| Compound | Symmetry | Case | measured | Functional | Remark | Formation energy [eV per atom] |
|---|---|---|---|---|---|---|
| Ca3CrN4 | Pnma | - | - | r2SCAN | - | -1.11 |
| ScLaO2Te | Cmcm, No. 63 | - | - | r2SCAN | - | -3.14 |
| Tl4ZnCl6 | Cc | - | - | r2SCAN+rVV10 | - | -1.26 |
| Ga12TeS11 | P1 | - | - | HSE06+D3 | - | -0.72 |
| CuTb3SiS7 | P6_3, No. 173 | - | - | r2SCAN | - | -1.79 |
| Si2CGe | Fmm2, No. 42 | - | - | PBEsol | - | 0.35 |
| NbLu2NaO6 | P2_1/c, No. 14 | - | - | PBEsol | - | -3.03 |
| Zn5CdSSe5 | Pm, No. 6 | - | - | MACE-MPA-0+D3(BJ) (machine-learned potential) | - | -0.69 |
| Al9Rh3Nd2 | Cmcm, No. 63 | - | - | r2SCAN | - | -0.87 |
| Cr2GaGe | P21 | - | - | r2SCAN | - | 0.01 |
| Ga3Au9Ca2 | C222, No. 21 | - | - | r2SCAN | - | -0.44 |
| InY2CsS4 | P-6m2, No. 187 | - | - | r2SCAN+rVV10 | - | -1.90 |
| chalcopyrite copper aluminum disulfide | - | - | - | r2SCANh | - | -1.02 |
| CoCuSi4 | R-3m | - | - | r2SCAN | - | -0.10 |
| Fe5Al3 | Im-3m | - | - | RPA@PBEsol | doubtful: it includes the strain energy of another functional's geometry | -0.18 |
| La2YCd3 | P-3m1 | - | - | PET-MAD-S 1.6 (machine-learned potential) | - | -0.37 |
| AlCuCaBa | R3m, No. 160 | - | - | r2SCAN+rVV10 | - | -0.12 |
| Fe0.75Ni2.25Ge | Pm-3m, No. 221 | randomly mixed alloy | - | r2SCAN | - | -0.16 |
| ordered Hf1.5Ti0.5Pt3 | Amm2, No. 38 | - | - | PET-OMat-S (machine-learned potential) | - | -1.08 |
| Pb2La | I4_1/amd, No. 141 | - | Pb2La (phase not stated): formation enthalpy = -0.6246 eV/atom (direct isoperibol calorimetry) | PBEsol | - | -0.35 |
| Cu2SiSe3 | Cc | - | - | r2SCAN+SOC | - | -0.35 |
| Ti2K2Se5 | C2/c, No. 15 | - | - | r2SCAN+rVV10 | - | -1.38 |
| ZnNaRbF6 | P312, No. 149 | - | - | WC | doubtful: a missing or small moment may come from starting with too little spin, or none | -1.93 |
| ZnCd4STe4 | R3m, No. 160 | - | - | N12 | - | -0.39 |
| Na2In2S3 | C2/m | - | - | r2SCAN | - | -1.04 |
| Cr2P3O11 | C2/c, No. 15 | - | - | r2SCANh | - | -2.35 |
| MgBaGeSe4 | P4/nbm, No. 125 | - | - | r2SCAN | - | -1.31 |
| In2AlCu3Co6 | C2/m, No. 12 | - | - | r2SCAN | doubtful | 0.07 |
| MgHg3Se2Te2 | R3m, No. 160 | - | - | BEEF-vdW | - | -0.31 |
| CoPtAsO6 | P-31c | - | - | r2SCAN+U | - | -1.09 |
| KBrF | I4/mmm, No. 139 | - | - | PBEsol | - | -1.92 |
| RbCdScCl6 | P-31c | - | - | r2SCAN+rVV10 | - | -2.12 |